Computed values

r2SCAN predicts that CaGaTeO5 (space group C2/c) has a resistivity–mean free path product along the worst axis of 324 ×10⁻¹⁶ Ω m².
r2SCAN predicts that CuAuGa4 (space group P4/mmm) has a resistivity–mean free path product along the worst axis of 12.4 ×10⁻¹⁶ Ω m².
r2SCAN gives ZrRu4Zn2Ge (space group P4/mmm) a resistivity–mean free path product along the worst axis of 11.7 ×10⁻¹⁶ Ω m² and a transport spin polarization Pt of 5 %.
r2SCAN gives Mg4Rh2Bi5 (space group P2/m) a resistivity–mean free path product along the worst axis of 30.0 ×10⁻¹⁶ Ω m².
r2SCAN predicts that Zr5Nb (space group P-62m) has a resistivity–mean free path product along the worst axis of 16.6 ×10⁻¹⁶ Ω m².
r2SCAN predicts that FeNi2Al4 (space group R-3m) has a resistivity–mean free path product along the worst axis of 40.5 ×10⁻¹⁶ Ω m².
r2SCAN gives HfPt5Zn2 (space group I4/mmm) a resistivity–mean free path product along the worst axis of 16.7 ×10⁻¹⁶ Ω m².
r2SCAN predicts that ErSi (space group Cmcm) has a resistivity–mean free path product along the worst axis of 52.0 ×10⁻¹⁶ Ω m².
r2SCAN+rVV10 predicts that BaGaAs (space group C2/m) has a resistivity–mean free path product along the worst axis of 122 ×10⁻¹⁶ Ω m².
r2SCAN predicts that La2Mg4RhAg (space group Amm2) has a resistivity–mean free path product along the worst axis of 43.2 ×10⁻¹⁶ Ω m².
r2SCAN gives TcAl6 (space group Cmcm) a resistivity–mean free path product along the worst axis of 47.0 ×10⁻¹⁶ Ω m².
r2SCAN gives ScTiZn2 (space group P4/mmm) a resistivity–mean free path product along the worst axis of 27.4 ×10⁻¹⁶ Ω m².
r2SCAN gives Li2Pt (space group P6/mmm) a resistivity–mean free path product along the worst axis of 26.3 ×10⁻¹⁶ Ω m².
r2SCAN predicts that Pd8Pt2Al (space group C2/m) has a resistivity–mean free path product along the worst axis of 12.0 ×10⁻¹⁶ Ω m².
r2SCAN predicts that La3Rh2Zn2Si4 (space group Immm) has a resistivity–mean free path product along the worst axis of 25.0 ×10⁻¹⁶ Ω m² and a transport spin polarization Pt of 7 %.
r2SCAN predicts that Ta5Co (space group Cmmm) has a resistivity–mean free path product along the worst axis of 10.2 ×10⁻¹⁶ Ω m² and a transport spin polarization Pt of -10 %.
r2SCAN predicts that Pd3Pt3Zn (space group P63/m) has a resistivity–mean free path product along the worst axis of 14.4 ×10⁻¹⁶ Ω m² and a transport spin polarization Pt of 14 %.
r2SCAN predicts that Ca2Rh5AlB2 (space group P4/mbm) has a resistivity–mean free path product along the worst axis of 22.4 ×10⁻¹⁶ Ω m².
r2SCAN gives Cu12Zn3Ga (space group P4/mmm) a resistivity–mean free path product along the worst axis of 8.86 ×10⁻¹⁶ Ω m².
r2SCAN predicts that La2NiIr3Ge4 (space group P-4m2) has a resistivity–mean free path product along the worst axis of 57.3 ×10⁻¹⁶ Ω m².
r2SCAN predicts that Sc4S3 (space group Cmmm) has a resistivity–mean free path product along the worst axis of 30.3 ×10⁻¹⁶ Ω m².
r2SCAN gives Y5PS5 (space group C2/m) a resistivity–mean free path product along the worst axis of 31.0 ×10⁻¹⁶ Ω m².
r2SCAN gives Ti2Co4Al3 (space group P-3m1) a resistivity–mean free path product along the worst axis of 22.4 ×10⁻¹⁶ Ω m² and a transport spin polarization Pt of 55 %.
r2SCAN predicts that AgIn6Ga2 (space group C2/m) has a resistivity–mean free path product along the worst axis of 17.0 ×10⁻¹⁶ Ω m².
r2SCAN predicts that Sc4RuPt3 (space group I4/mmm) has a resistivity–mean free path product along the worst axis of 15.4 ×10⁻¹⁶ Ω m².
r2SCAN gives Ca4AgBi (space group C2/c) a resistivity–mean free path product along the worst axis of 63.3 ×10⁻¹⁶ Ω m² and a transport spin polarization Pt of -30 %.
r2SCAN gives ScTiB4 (space group P6/mmm) a resistivity–mean free path product along the worst axis of 12.3 ×10⁻¹⁶ Ω m².
r2SCAN predicts that Fe2Ni5Si (space group Pbam) has a resistivity–mean free path product along the worst axis of 14.5 ×10⁻¹⁶ Ω m² and a transport spin polarization Pt of 78 %.
r2SCAN+rVV10 predicts that Y4SnBiN (space group Cmcm) has a resistivity–mean free path product along the worst axis of 37.9 ×10⁻¹⁶ Ω m² and a transport spin polarization Pt of 36 %.
r2SCAN predicts that Ti6Sn2Sb (space group P-62m) has a resistivity–mean free path product along the worst axis of 78.6 ×10⁻¹⁶ Ω m².
r2SCAN predicts that NiCu9Au2 (space group P-1) has a resistivity–mean free path product along the worst axis of 11.5 ×10⁻¹⁶ Ω m².
r2SCAN predicts that Mg2Rh2In (space group Immm) has a resistivity–mean free path product along the worst axis of 21.9 ×10⁻¹⁶ Ω m².